compound	space group	theory	E above hull [meV atom⁻¹]	cohesion energy [eV per atom]	DOS(E_F) [per eV per atom]	bare Sommerfeld coefficient [mJ/(mol K²)]	crystallographic density D_x [g/cm³]	SOC-corrected formation energy [eV per atom]
Ag₄InSn	F4̄3m	DFT (r2SCAN)	105	2.79	0.30	4.26	9.11	0.069
ordered LaCuSn₀.₅Si₀.₅	P6̄m2	DFT (r2SCAN)	30	4.57	0.38	2.70	6.51	-0.640
YPtZn₁₁	C2/m	DFT (r2SCAN)	25	2.31	0.32	9.9	8.39	-0.310
LiNb₂Po₄OCl₁₀	P1	r2SCAN+rVV10	35	3.62	0.33	14.0	4.68	-1.360